DFT results

According to r2SCAN+rVV10, C8H5CuN2O2 in P21/c has a Cu 3d electron count per atom (filled states) of 9.7, a barycentre of the filled part of the Cu 3d band referenced to the valence band edge Ev of -1.71 eV, a C 2p electron count per atom (filled states) of 2.4, a barycentre of the filled part of the C 2p band referenced to the valence band edge Ev of -6.65 eV, an O 2p electron count per atom (filled states) of 4.7 and a barycentre of the filled part of the O 2p band referenced to the valence band edge Ev of -5.52 eV.

At the PET-MAD-S 1.6 (machine-learned potential) level, Pt5Ge in C2/m shows a volume of 15.5 A^3/atom.

According to r2SCAN+rVV10 with HSE06 band edges, F on Te's site in Y2Te3 in R-3m (site 6c at 0 0 0.22, in the growth that favours it most) (remark: further charges may be stable) has a defect formation energy with EF halfway between the VBM and CBM of 1.21 eV.

According to r2SCAN, ZnAlON in Pca21 has a first moment of the normalized zinc partial phonon density of states of 176 cm⁻¹, a first moment of the normalized aluminum partial phonon density of states of 448 cm⁻¹, a first moment of the normalized oxygen partial phonon density of states of 502 cm⁻¹ and a first moment of the normalized nitrogen partial phonon density of states of 565 cm⁻¹.

At the HSE06 level, Ca4Ni4Al in C2/m (+1.5% biaxial strain in the (010) plane) shows an E(ε) − E(0) of 2.846 meV/atom and an avg. in-plane stress (+ = tension) of 1.423 GPa.

At the r2SCAN+rVV10 level, Ga25Ge40Se35 glass (remark: a learned potential made the glass; its conductivities tend to be high) shows a κ_min (Cahill-Pohl, 300 K) of 0.52 W/m-K, a Cahill minimum lattice thermal conductivity κ_min at high temperature of 0.54 W/m-K, a longitudinal elastic wave speed of 3.80 km s⁻¹ and a transverse sound velocity of 2.19 km s⁻¹.

According to r2SCAN + spin-orbit coupling, electrons in TiSn3O8 in Immm has a (PF/τ)_max (300 K, abs(S) ≥ 100 μV/K) of 8.6 ×10¹⁰ W/(m K² s).

According to vdW-DF, SnGeS3 in P-31m has a D(E) averaged from about 0.2 eV below to about 0.2 eV above EF of 0.465 states/eV per atom.

At the GW (G₀W₀@r2SCAN) level, CaGe4O9 in C2 ((010) biaxial strain, ε = +0.5%) shows a calculated smallest direct gap of 5.749 eV.

At the r2SCAN level, Zn2O(SO4) in C2/m shows a mean Bader effective charge QB of Zn of 1.41 e, a mean Bader effective charge QB of S of 4.09 e and a mean Bader effective charge QB of O of -1.38 e.

According to r2SCAN+U and HSE06, Mg3Fe2O7 in Cmc21 has a max. thickness-shear k² of 5.5 %, a maximum e31,f of a clamped film of 1.01 C/m2 and a highest piezoelectric harvester figure of merit of 5.3 GPa.

At the HSE06 level, a chromium substitutional on tantalum in B-tantala in C2/c shows an E_ZPL (electron capture, initial charge -1) of 2.77 eV, a Franck–Condon shift for electron capture at charge -1 of 1.21 eV, a mean energy of the phonons coupled to electron capture by a center of charge -1 of 87 meV, a lower-bound Huang-Rhys factor for capture of an electron by the defect with charge -1 of 13.9, a configuration-coordinate crossing-point barrier for electron capture by the -1 charge state of 0.50 eV and a PL band maximum ħω_max for radiative capture of a CBM electron in charge state -1 of 1.56 eV.

At the r2SCAN level, La3Pd2Pt7 in R-3m shows a R(450 nm) of 53 %, a R(550 nm) of 58 %, a R(633 nm) of 60 % and a R(650 nm) of 60 %.

At the r2SCAN level, ThCoSiC in P4/nmm shows an E_form of -0.62 eV/atom.

According to r2SCAN+rVV10 shifted to the HSE06 gap, Rb2BaU2S7 in I4/mmm has an ordinary refractive index at 589 nm of 2.87 and a nc(589 nm) of 2.83.

At the r2SCAN level, Ca3Cu3Ga6SnSi2 in C2 shows a D(E) averaged from about 0.4 eV below to about 0.4 eV above EF of 0.211 states/eV per atom and a mixing energy relative to CaCuGa2Si and CaCuGa2Sn in the Imm2 structure of 0.891 meV/atom.